First-principles data

Crystal	Space group	Functional	Density of states within about 0.2 eV of the Fermi level [states/eV per atom]
ZrNbN	P4/nmm	vdW-DF-cx	0.471
monoclinic ordered MgHfAs₀.₅P₁.₅	Pm, #6	r2SCAN	0.130